Calculated properties

Mo2MgO4 in Fd-3m / Boltzmann equation in r2SCAN+U / off-diagonal share of the phonon thermal conductivity at 300 K in an r2SCAN+U BTE calculation: 1.62 % / average phonon linewidth-to-frequency ratio at 300 K from the Boltzmann transport equation with r2SCAN+U: 0.50 %
MnNi3Mg3O8 in R-3m / Boltzmann equation in r2SCAN+U / off-diagonal share of the phonon thermal conductivity at 300 K in an r2SCAN+U BTE calculation: 3.95 % / average phonon linewidth-to-frequency ratio at 300 K from the Boltzmann transport equation with r2SCAN+U: 1.25 %
YMoO3 in Pnma / Boltzmann equation in r2SCAN+U / off-diagonal share of the phonon thermal conductivity at 300 K in an r2SCAN+U BTE calculation: 30.15 % / average phonon linewidth-to-frequency ratio at 300 K from the Boltzmann transport equation with r2SCAN+U: 6.55 %
double perovskite MnNiTb2O6 / Boltzmann equation in r2SCAN+U / off-diagonal share of the phonon thermal conductivity at 300 K in an r2SCAN+U BTE calculation: 5.00 % / average phonon linewidth-to-frequency ratio at 300 K from the Boltzmann transport equation with r2SCAN+U: 1.70 %
Au2CaO4 in I4_1/a / Boltzmann equation in r2SCAN+U / off-diagonal share of the phonon thermal conductivity at 300 K in an r2SCAN+U BTE calculation: 1.70 % / ratio of maximum to minimum directional lattice thermal conductivity at 300 K from the Boltzmann transport equation with r2SCAN+U: 1.09 / smallest principal value of the lattice thermal conductivity tensor at 300 K from the Boltzmann transport equation with r²SCAN+U: 10.98 W/m·K / mean phonon Γ/ω (r2SCAN+U, 300 K): 1.1 % / mean phonon thermal conductivity κ_ph at 300 K calculated using r2SCAN with a Hubbard U correction: 11.32 W/m·K